Computed values

tetragonal AuPt2LaSi (space group P4/nmm, #129) / r2SCAN / energy above the ground-state hull 0.0 meV per atom / cohesive energy (E_coh) 5.73 eV/atom / DOS(E_F) 0.46 per eV per atom / unrenormalized Sommerfeld coefficient γ_0 5.40 mJ/(mol K²) / ρ_calc 12.88 g/cm^3 / formation energy with SOC -1.033 eV/atom
Mn3S4 (space group Fd-3m) / r2SCAN / energy above the ground-state hull 31 meV per atom / cohesive energy (E_coh) 4.02 eV/atom / DOS(E_F) 0.49 per eV per atom / unrenormalized Sommerfeld coefficient γ_0 8.19 mJ/(mol K²) / ρ_calc 3.68 g/cm^3
trigonal Cu2YCaGe2 (space group P-3m1, #164) / r2SCAN / energy above the ground-state hull 0.0 meV per atom / cohesive energy (E_coh) 4.27 eV/atom / DOS(E_F) 0.35 per eV per atom / unrenormalized Sommerfeld coefficient γ_0 4.92 mJ/(mol K²) / ρ_calc 5.57 g/cm^3
rhombohedral AlZn2Pt4La (space group R-3m, #166) / r2SCAN / energy above the ground-state hull 72 meV per atom / cohesive energy (E_coh) 5.05 eV/atom / DOS(E_F) 0.39 per eV per atom / unrenormalized Sommerfeld coefficient γ_0 7.36 mJ/(mol K²) / ρ_calc 12.78 g/cm^3 / formation energy with SOC -0.868 eV/atom
monoclinic Zr2Sc (space group C2/m, #12) / r2SCAN / energy above the ground-state hull 17 meV per atom / cohesive energy (E_coh) 5.13 eV/atom / DOS(E_F) 0.87 per eV per atom / unrenormalized Sommerfeld coefficient γ_0 6.18 mJ/(mol K²) / ρ_calc 5.30 g/cm^3
orthorhombic Al5Sc3 (space group Pnma, #62) / r2SCAN / energy above the ground-state hull 50 meV per atom / cohesive energy (E_coh) 4.22 eV/atom / DOS(E_F) 0.49 per eV per atom / unrenormalized Sommerfeld coefficient γ_0 9.36 mJ/(mol K²) / ρ_calc 3.00 g/cm^3
tetragonal IrNi4Co4 (space group I4/mmm, #139) / r2SCAN / energy above the ground-state hull 26 meV per atom / cohesive energy (E_coh) 4.96 eV/atom / DOS(E_F) 1.01 per eV per atom / unrenormalized Sommerfeld coefficient γ_0 21.42 mJ/(mol K²) / ρ_calc 11.01 g/cm^3 / formation energy with SOC 0.002 eV/atom
BaLaNi2Sb2 (space group P-3m1) / r2SCAN+rVV10 / energy above the ground-state hull 74 meV per atom / cohesive energy (E_coh) 4.50 eV/atom / DOS(E_F) 0.38 per eV per atom / unrenormalized Sommerfeld coefficient γ_0 5.28 mJ/(mol K²) / ρ_calc 6.89 g/cm^3 / formation energy with SOC -0.853 eV/atom